| compound | symmetry | case | theory | remark | result |
|---|---|---|---|---|---|
| CdAlSbTe | R3m | - | r²SCAN+rVV10 | - | per-axis rms displacement of Cd atoms from equilibrium at 298 K 0.146 Å; per-axis rms displacement of Al atoms from equilibrium at 298 K 0.113 Å; per-axis rms displacement of Sb atoms from equilibrium at 298 K 0.108 Å; per-axis rms displacement of Te atoms from equilibrium at 298 K 0.123 Å |
| MnFe3PtNi | Pmm2 | - | r2SCAN meta-GGA | - | density of electronic states g(E) within roughly 0.2 eV on either side of the Fermi level 0.451 states/eV per atom; spin polarisation of the electronic states near the Fermi level -37.44 %; maximum spin magnetic moment on a single atom 3.620 Bohr magnetons |
| NaSn2Cl5 | Pnnm | - | r²SCAN+rVV10 | - | average net Bader charge per Na atom 0.89 e; average net Bader charge per Sn atom 1.32 e; average net Bader charge per Cl atom -0.71 e |
| half-Heusler ScNiSb | F-43m | - | r²SCAN + spin-orbit coupling | The undoped crystal's own electrons and holes change the coefficient by 10 μV/K or more up to 10¹⁹ per cm³ at 600 K and up to 10²⁰ at 900 K, and the second set's often at heavier doping and lower temperature too. Those values hang on the gap, and on giving electrons and holes the same relaxation time. HSE06 gives these bands a gap of 0.35 eV | ni at 300 K 8.8e+16 cm^-3; ni at 600 K 6.1e+18 cm^-3; ni at 900 K 3.2e+19 cm^-3 |
| Pb2ZnSSe2 | Cmc21 | - | DFT (PBEsol) | - | volume per atom 26.2 A^3/atom |
| K2SrP4O12 | I-4 | at 600 kelvin | r2SCAN meta-GGA | - | lattice contribution to the thermal conductivity along a within one grain of size 100 nm 0.72 W m-1 K-1; lattice thermal conductivity along the b axis within a single 100 nm grain 0.72 W m-1 K-1; κL along c in a single 100 nm grain 0.56 W m-1 K-1 |
| CuTeSeCl | P21/c | at 300 kelvin | r²SCAN+rVV10 | - | median heat-carrier speed in the least thermally conductive direction 1.0 km s⁻¹; median lifetime of heat-carrying phonons along the direction of lowest thermal conductivity 28 ps |
| film of NiSi(011) on SrCaSn(101) | - | - | r²SCAN+rVV10 | this method failed a lab check: work of separation | work of separation W_sep 1.93 J/m^2 |
| PtSnTe | P213 | (210) face, terminated by Sn over Pt, from the bulk band edges | r2SCAN meta-GGA | - | surface IP 4.67 eV |
| La3CoGaS7 | P63 | - | r2SCAN meta-GGA | - | average spin moment per Co atom including induced moments 2.96 Bohr magnetons |
| Cu2MoO4 | Fd-3m | - | MGGAC | doubtful | electron effective mass m* 1.63 m₀ |
| NaCaVO4 | Cmcm | - | r2SCAN meta-GGA | - | number of electrons in occupied 3d states per V atom 3.0; VBM-referenced center of mass of the occupied V 3d partial DOS -2.76 eV; number of electrons in occupied 2p states per O atom 5.0; VBM-referenced center of mass of the occupied O 2p partial DOS -1.65 eV |
| As3InS6 | Cmc21 | - | HSEsol | - | theoretical electronic band gap 1.73 eV |
| NbWCr2 | Fm-3m | - | DFT (PBEsol) | without LO-TO splitting | highest Γ-point phonon frequency 286 cm^-1 |
| YScNiRu | F-43m | - | r2SCAN meta-GGA | - | plasma energy 3.93 eV; root-mean-square Fermi velocity 5.52 ×10⁵ m/s; figure of merit ρ0λ 19.4 ×10⁻¹⁶ Ω m²; spin polarization of the current -1 % |
| TiNiIn5 | P4/mmm | - | r2SCAN meta-GGA | - | magnetic moment 0.00 μB per atom |
| Sr2Au3Si | R-3m | - | optB88-vdW | - | volume per atom 22.5 A^3/atom |
| CaMg4Zn | Pmma | - | r2SCAN meta-GGA | - | E_f -0.10 eV atom⁻¹ |
| alpha-PbO | P4/nmm | point defect Bi_Pb, at the defect's most favorable μ limit | r²SCAN+rVV10 with HSE06 band edges | further charges may be stable | formation energy in the +1 charge state with the Fermi level at the valence band maximum -1.09 eV; formation energy in the 0 charge state with the Fermi level at the valence band maximum 0.78 eV |
| C32H28MnO10 | P-1 | - | HSE06 hybrid DFT | - | theoretical electronic band gap 2.71 eV |
| Bi2O2S | Pnnm | - | r2SCAN meta-GGA | - | volume per atom 18.1 A^3/atom |
| RuFeP4 | P2/m | - | r²SCAN+rVV10 | - | electron effective mass m* 1.14 m₀ |
| Cu2SnSb | R-3m | lattice fixed to that of Au2SnSb | WC | - | theoretical electronic band gap 0.00 eV |
| Hf2TiAs3 | P-3m1 | - | r2SCAN meta-GGA | metallic, and in good metals electrons carry most of the heat | Pugh's ratio B/G 1.65; vl 4.79 km s⁻¹; vt 2.78 km s⁻¹; average elastic wave velocity vm 3.08 km s⁻¹; ΘD 343 K; κL,min 0.81 W m-1 K-1 |
| Ca2NiAtO6 | P21/c | - | r²SCAN+U | - | number of electrons in occupied 3d states per Ni atom 8.2; EF-referenced center of mass of the occupied Ni 3d partial DOS -3.04 eV; number of electrons in occupied 6p states per At atom 1.8; EF-referenced center of mass of the occupied At 6p partial DOS -6.25 eV; number of electrons in occupied 2p states per O atom 5.1; EF-referenced center of mass of the occupied O 2p partial DOS -2.76 eV |
| In2GeTe4 | I-42m | - | r²SCAN+rVV10 | has imaginary modes; without LO-TO splitting | highest Γ-point phonon frequency 174 cm^-1 |
| Hf3Zr9O4 | R32 | - | r²SCAN+rVV10 | - | compression modulus 148 GPa |
| Sc2Hf4Ga3N3 | C2/c | - | r2SCAN meta-GGA | - | maximum ρλ over the transport axes 49.2 ×10⁻¹⁶ Ω m² |
| Ruddlesden-Popper Sr4Fe3O10 | - | - | r²SCAN+U | - | imaginary part of the interband dielectric function at 3 eV 7.8; imaginary part of the interband dielectric function at 5 eV 1.1 |
| Y3ScO6 | Cmc21 | - | r2SCAN meta-GGA | - | strongest infrared line wavenumber 309 cm^-1; IR intensity of the most intense mode 1311 km/mol; total integrated IR intensity 8935 km/mol; largest ωLO among the polar modes 693 cm^-1 |
| Pd5BiSb | P4/mmm | - | r2SCAN meta-GGA | - | DOS at the Fermi level (SOC included) 0.68 per eV per atom |
| Y6CrSi2S14 | P1 | - | r2SCAN meta-GGA | - | second-order elastic constant C44 38.4 GPa; second-order elastic constant C55 44.3 GPa; second-order elastic constant C66 43.3 GPa; second-order elastic constant C14 -0.8 GPa; second-order elastic constant C15 -1.1 GPa; second-order elastic constant C16 -0.9 GPa |